Simulation summary

| Formula | Space group | System | Theory | Remark | Result |
|---|---|---|---|---|---|
| Ge1 Se2 | Fdd2 | - | r2SCAN with spin–orbit coupling | The holes are so heavy that they may hop rather than move in bands, which the calculation assumes | thermopower S (undoped, a direction, 900 K) -860 uV/K; Seebeck tensor component S_bb at 900 K without doping -860 uV/K; intrinsic S_cc(900 K) -838 uV/K |
| Hf1 Mg2 N6 Ta3 | P63/mcm | - | r2SCAN | - | bulk modulus B_0 277 GPa |
| alpha-Zn3V2O8 | - | (130) facet | HSE06, as a correction to r2SCAN+rVV10 | about 0.3 eV less on a face of like energy | surface HSE06-calculated ionization energy (IE) 9.13 eV; surface electron affinity χ calculated with HSE06 4.81 eV |
| Pd4Sb | Cmmm | - | r2SCAN | - | DOS at the Fermi level 0.44 per eV per atom |
| Ac1 K3 Sb2 Se6 | C2/m | antimony-121 Mössbauer spectra | r2SCAN+rVV10 | - | Sb isomer shift relative to InSb -8.40 mm/s; nuclear quadrupole coupling constant of antimony 0.49 mm/s; EFG tensor eigenvalue V_zz for Sb -1.12 ×10²¹ V/m²; antimony electric field gradient (EFG) asymmetry parameter 0.05 |
| In2GaBP4 | Aem2 | - | r2SCAN | - | V/N 20.2 Å³/atom |
| In1 Rh1 Ru1 Ta1 | F-43m | - | r2SCAN | - | DOS at the Fermi level (SOC included) 0.53 per eV per atom |
| Hf1 In1 Sc14 | P4/mmm | - | r2SCAN | - | magnetization M 0.00 Bohr magnetons per atom |
| alpha-P3N5 | C2/c | holes | HSE06 with spin–orbit coupling | - | Seebeck coefficient at 300 K and a carrier concentration of 1e+18 cm⁻³ 495 uV/K; Seebeck coefficient at 300 K and a carrier concentration of 1e+19 cm⁻³ 300 uV/K; Seebeck coefficient at 300 K and a carrier concentration of 1e+20 cm⁻³ 126 uV/K |
| Ni2 Sc1 Ti1 | P4/mmm | - | r2SCAN | - | V/N 14.6 Å³/atom |
| Ga1 Ti2 W1 | P4/mmm | - | r2SCAN | - | heat of formation -0.35 eV atom⁻¹ |
| Mo2 Nb3 W3 | Immm | - | r2SCAN | - | DOS at the Fermi level 0.46 per eV per atom |
| Ga3 Pr3 Pt8 | Immm | - | r2SCAN | 4f moments left out | magnetization M 0.00 Bohr magnetons per atom |
| Ru1 S1 | P4/nmm | - | r2SCAN+rVV10 | - | shortest Ru–S distance 2.29 Å |
| Ag1 Au1 Zr2 | P4mm | (110) facet, 7.4 Å film | optB88-vdW | doubtful: it includes the strain energy of another functional's geometry | γ_surf 1.63 J/m^2 |
| Ta4 W3 | I4/mmm | dilute Cu dopant | r2SCAN | - | dilute heat of solution of Cu 0.41 eV; solution enthalpy ΔH_sol of Cu at the solid solubility limit 0.41 eV; ΔV per Cu atom -2.9 Å^3; enthalpy of solution at saturation relative to that from the pure element 0.00 eV |
| Gd3CCl3 | I4132 | - | r2SCAN | - | imaginary part of the dielectric constant due to interband transitions at 3 eV 4.0; imaginary part of the dielectric constant due to interband transitions at 5 eV 3.2 |
| MgZr4C2Bi | P-6m2 | - | r2SCAN | - | resistivity–mean free path product along the worst axis 62.2 ×10⁻¹⁶ Ω m² |
| Cu2 Se3 Zr1 | P21/m | - | r2SCAN+rVV10 shifted to the HSE06 gap | - | theoretical excess of the optical onset over the energy gap 0.07 eV; threshold energy for direct absorption of 10 per micrometer 1.81 eV; α_direct at λ = 589 nm 11 per μm; theoretical maximum power conversion efficiency of a 0.5 μm thick solar cell from direct absorption 28.0 % |
| Mg3Ga | Cmcm | - | LDA | doubtful: it includes the strain energy of another functional's geometry | heat of formation -0.11 eV atom⁻¹ |
| Co3 Ga2 | I4/mmm | double counting: fixed, bands: pbesol, kelvin: 600 | PBEsol+DMFT at 600 K with a fixed double counting, paramagnetic | - | theoretical paramagnetic-phase band gap from dynamical mean-field theory 0.0 eV; m*/m_band (DMFT) 2.47; DMFT Sommerfeld coefficient per mole of formula units 54.5 mJ/(mol K²); largest persistent on-site moment along one axis in the paramagnetic DMFT solution 0.78 μ_B; largest DMFT instantaneous local moment m_inst along the spin quantisation axis 1.56 μ_B |
| Al1 W2 | P-3m1 | (11-20) facet, 6.6 Å film | EAM (force field) | - | γ_surf 1.76 J/m^2 |
| Li1 Sb1 Sr1 | Pnma | - | r2SCAN+rVV10 | - | ω_max 351 cm^-1; frequency of the highest longitudinal optical (LO) mode at the Γ point 349 cm^-1; first moment of the normalized phonon density of states 165 cm^-1; first-moment Debye temperature 316 K; max. phononic bandgap width 73 cm^-1; vibrational zero-point energy 30.6 meV atom⁻¹ |
| C28H34N4O4 | P-1 | - | r2SCAN+rVV10 shifted to the HSE06 gap | - | theoretical excess of the optical onset over the energy gap 0.05 eV; threshold energy for direct absorption of 10 per micrometer 3.39 eV; α_direct at λ = 589 nm 0.00 per μm |
| beta-BiF3 | - | - | r2SCAN shifted to the HSE06 gap | - | threshold energy for direct absorption of 1 per micrometer 6.28 eV; theoretical excess of the optical onset over the energy gap 0.11 eV; threshold energy for direct absorption of 10 per micrometer 6.29 eV; α_direct at λ = 589 nm 0.00 per μm; theoretical maximum power conversion efficiency of a 0.5 μm thick solar cell from direct absorption 0.0 % |
| Sc2Pt3Si2 | Pbam | - | r2SCAN | - | imaginary part of the dielectric constant due to interband transitions at 3 eV 14; imaginary part of the dielectric constant due to interband transitions at 5 eV 11 |
| La3 O7 Ta1 | Cmmm | - | r2SCAN shifted to the HSE06 gap | - | static index of refraction (electronic only) 2.03; electronic contribution to the dielectric constant 4.12; real part of the complex refractive index at 589 nm 2.07; long-wavelength Δn 0.028; Δn at 589 nm 0.030; ν_d 36 |
| Be2MgZn5S8 | Amm2 | - | MACE-MPA-0 (machine-learned potential) | - | Voigt–Reuss–Hill shear modulus 35.14 GPa; aggregate Young's modulus Y (VRH) 91.01 GPa; Γ-point frequency of the computational cell's topmost phonon branch 489.4 cm^-1; excess enthalpy over a mechanical mixture of I-42m BeZn3S4 and I-42m BeMg3S4 1.445 meV atom⁻¹; Poisson's ratio (Voigt–Reuss–Hill average) 0.295; longitudinal sound velocity v_l (polycrystalline) 5.931 km s⁻¹ |
| Cr2 Se4 V1 | C2/m | at 600 K | r2SCAN | - | phonon thermal conductivity in the a direction inside one 100 nm grain 2.6 W/(m K); κ_L along b in a single 100 nm grain 4.0 W/(m K); c-axis lattice thermal conductivity of a single 100 nm grain 3.1 W/(m K) |
| orthorhombic HfTe5(010) on trigonal La2O3(01-11) | - | - | r2SCAN+rVV10 | this method failed a lab check: work of separation | W_sep 0.32 J/m^2 |
| C2 F6 O6 S2 Zn1 | R-3 | - | r2SCAN+rVV10 and r2SCAN | - | α_e 4.49; binding energy of the electron polaron 252 meV; Frohlich coupling strength for holes 7.06; mean LO phonon frequency ω_LO 50 meV |
| I10 Ni1 Y6 | P-1 | - | r2SCAN+rVV10 | - | bulk modulus B_0 22 GPa |